DFT results

| formula | space group | theory | remark | net magnetic moment [μB per formula unit] |
|---|---|---|---|---|
| Bi3Mn2SbSeS7 | Cm | r2SCAN+rVV10 | - | 0.00 |
| Fe₆GaSn | P6̄m2 | DFT-PBEsol | another spin order may be lower | 13.20 |
| Hf₃N₄ | C2/m | r2SCAN+rVV10 | - | 0.00 |
| BrS₄SbW₃ | P31m | DFT-PBE | - | 0.00 |
| LaInN2 | Pbca | DFT-HSE06 | - | 0.00 |
| Nd3CuGa3 | C2/m | DFT-r2SCAN | 4f moments left out | 0.00 |
| Ac₂Cu₂I | P6̄m2 | r2SCAN+rVV10 | - | 0.00 |
| Sr5Bi2Sb2 | Cmce | r2SCAN+rVV10 | - | 0.00 |
| AgCu₂SbSe₄ | I4̄ | DFT-r2SCAN | - | 0.00 |
| Ca₄O₆Pt | R3̄c | DFT-r2SCAN | - | 0.00 |
| CdCo₃N | Pm3̄m | DFT-r2SCAN | - | 3.76 |
| MoFe2InN | P4/mmm | DFT (LDA) | another spin order may be lower | 3.78 |